TiCuBi [Pmma] by r²SCAN+rVV10 → field gradient Vzz (Ti) -4.44 ×10²¹ V/m², field gradient's asymmetry (Ti) 0.37, quadrupole coupling size (Ti) 26.5 MHz, highest NQR line (Ti) 5.60 MHz, field gradient Vzz (Cu) 4.83 ×10²¹ V/m², field gradient's asymmetry (Cu) 0.92
CsSnAs [C2/m] by r²SCAN+rVV10 → field gradient Vzz (Cs) -6.00 ×10²¹ V/m², field gradient's asymmetry (Cs) 0.52, quadrupole coupling size (Cs) 0.497 MHz, highest NQR line (Cs) 0.104 MHz, field gradient Vzz (Sn) 19.5 ×10²¹ V/m², field gradient's asymmetry (Sn) 0.74
FeRu5Ga6 [Immm] by r²SCAN → field gradient Vzz (Fe) 2.27 ×10²¹ V/m², field gradient's asymmetry (Fe) 0.73
Ca6Ga2NF [Fm-3m] by r²SCAN → field gradient Vzz (Ca) -2.75 ×10²¹ V/m², field gradient's asymmetry (Ca) 0.00, quadrupole coupling size (Ca) 2.71 MHz, highest NQR line (Ca) 0.582 MHz, field gradient Vzz (Ga) 0.00 ×10²¹ V/m², field gradient Vzz (N) 0.00 ×10²¹ V/m²